Computed values

Zr₃P₄ [I-43d, cubic]
functional: hybrid DFT (HSE06)
lowest optical phonon frequency at Γ (imaginary shown as negative): 123.0 1/cm

Ge₆SiC [P3m1, trigonal], +1.5% biaxial (0001) strain at constant perpendicular cell length
functional: GFN1-xTB (tight binding)
lowest optical phonon frequency at Γ (imaginary shown as negative): 40.11 1/cm

SiSn [P6₃mc, hexagonal]
functional: hybrid DFT (HSE06)
lowest optical phonon frequency at Γ (imaginary shown as negative): 30.92 1/cm

K2RhO2F [P-3m1]
functional: hybrid DFT (HSE06)
lowest optical phonon frequency at Γ (imaginary shown as negative): 99.00 1/cm

WMoSe₄ [Cm, monoclinic], at 4 GPa
functional: r2SCAN+D3(BJ)
lowest optical phonon frequency at Γ (imaginary shown as negative): 105.9 1/cm

zinc-blende CdSe [F-43m, cubic], -3% uniaxial deformation along [110]
functional: optB86b-vdW
lowest optical phonon frequency at Γ (imaginary shown as negative): 162.8 1/cm

CsAu₂RhCl₆ [R-3, rhombohedral], at 6 GPa
functional: hybrid DFT (HSE06)
lowest optical phonon frequency at Γ (imaginary shown as negative): 33.46 1/cm

MnAu₅ [P-62m, hexagonal], at 9 GPa
functional: DFT (PBEsol)
lowest optical phonon frequency at Γ (imaginary shown as negative): 61.59 1/cm

Mo₂STe₃ [P-3m1, trigonal]
functional: r2SCAN+rVV10
lowest optical phonon frequency at Γ (imaginary shown as negative): 15.56 1/cm

SBr [Aea2], at 6 GPa
functional: rVV10
lowest optical phonon frequency at Γ (imaginary shown as negative): 51.38 1/cm

Ti₂CrN [R-3m, rhombohedral]
functional: PET-OMat-S (machine-learned potential)
lowest optical phonon frequency at Γ (imaginary shown as negative): 83.46 1/cm

Hg₂Mg₄SeTe₅ [P3m1, trigonal], -0.8% uniaxial deformation along [11-20]
functional: DFT (PBEsol)
lowest optical phonon frequency at Γ (imaginary shown as negative): 15.02 1/cm

KInH [R-3m, rhombohedral]
functional: DFT (PBEsol)
lowest optical phonon frequency at Γ (imaginary shown as negative): 96.13 1/cm

ZnInGaS4 [I-4]
functional: BEEF-vdW
lowest optical phonon frequency at Γ (imaginary shown as negative): 89.70 1/cm

K₂NaSbO₄ [I-4, tetragonal]
functional: DFT (LDA)
lowest optical phonon frequency at Γ (imaginary shown as negative): 34.89 1/cm

Sc₅Cr [Cmmm, orthorhombic]
functional: DFT (r2SCAN)
remark: not the ground state
lowest optical phonon frequency at Γ (imaginary shown as negative): 56.45 1/cm